Calculated properties

| Formula | Symmetry | Case | Functional | Remark | Result |
|---|---|---|---|---|---|
| orthorhombic CsBrF₂ | Pnnm, No. 58 | +1% biaxial strain in the (010) plane | PBEsol | - | lowest optical phonon frequency at Γ (imaginary shown as negative) 25.84 1/cm; mean high-frequency relative permittivity 2.363; orientationally averaged refractive index in the long-wavelength limit 1.537 |
| rhombohedral ordered Mg₀.₃₇₅Cd₀.₆₂₅S | R3m, No. 160 | neutral Mg monovacancy (V_Mg) (site 2 of 3), 48-atom cell | PBEsol+SOC | doubtful: the moment doesn't fit the electron count, so bands are partly filled on this k-mesh | net spin magnetisation per cell 1.592 μ_B; maximum local spin moment 0.262 μ_B; maximum absolute local orbital moment 0.006 μ_B |
| (100) orthorhombic Yb₂Ge surface | Pnma, No. 62 | Yb-terminated, with 2 Ge beneath | r²SCAN | - | WF 2.82 eV |
| monoclinic Rb₅LiNiSi₂O₈ | C2/c, No. 15 | - | r²SCAN+U | - | vibrational Helmholtz energy A_vib at 50 K 63 meV per atom; vibrational Helmholtz energy A_vib at 100 K 59 meV per atom; vibrational Helmholtz energy A_vib at 200 K 44 meV per atom; vibrational Helmholtz energy A_vib at 298 K 20 meV per atom; vibrational Helmholtz energy A_vib at 600 K -88 meV per atom; vibrational Helmholtz energy A_vib at 1000 K -287 meV per atom |
| rock salt MgSe | Fm3̄m, No. 225 | Fe at the Mg position (Fe_Mg), in the growth that favours it most | r²SCAN with HSE06 band edges | - | charge-state +2 formation energy (EF at the VB maximum) 0.12 eV; charge-state +1 formation energy (EF at the VB maximum) -0.27 eV; charge-state 0 formation energy (EF at the VB maximum) 0.60 eV; charge-state -1 formation energy (EF at the VB maximum) 3.23 eV |
| 4H-SiC | - | silicon divacancy (V_Si–V_Si) | HSE06 | v_Si–v_Si(-4) can rearrange into a lower defect; v_Si–v_Si(-4) may not be converged; v_Si can rearrange into a lower defect | Eb (positive if bound) for V_Si⁻² + V_Si⁻² ⇌ (V_Si-V_Si)⁻⁴ -1.36 eV |
| monoclinic Ga₈Te₁₂Se₃ | C2/c, No. 15 | - | r²SCAN+rVV10 | - | total magnetic moment per atom 0.00 Bohr magnetons per atom |
| rhombohedral YBiO₃ | R3c, No. 161 | at 300 K | r²SCAN | - | median mean free path of heat-carrying phonons 35 nm; median group velocity vg of the heat carriers 2.1 km s⁻¹; median relaxation time of heat-carrying phonons 18 ps |
| cubic InTi₄S₈ | F4̄3m, No. 216 | - | r²SCAN | - | Vzz at the In nucleus -0.02 ×10²¹ V/m²; Vzz at the Ti nucleus 1.27 ×10²¹ V/m²; EFG asymmetry parameter η at the Ti site 0.05; Ti quadrupolar coupling constant CQ (absolute value) 7.56 MHz; highest Ti NQR frequency 1.62 MHz |
| tetragonal TiPdCuAu | I4̄m2, No. 119 | - | SevenNet-0 (machine-learned potential) | - | lowest optical phonon frequency at Γ (imaginary shown as negative) 96.11 1/cm |
| orthorhombic C | Immm, No. 71 | - | HSE06+D3 | - | total magnetic moment per atom 0.00 Bohr magnetons per atom |
| monoclinic K₅TlBr₆ | C2/m, No. 12 | - | HSE06 | - | calculated smallest direct gap 5.05 eV; calculated band gap with SOC 4.72 eV; calculated spin-orbit-corrected direct band-gap energy 4.72 eV |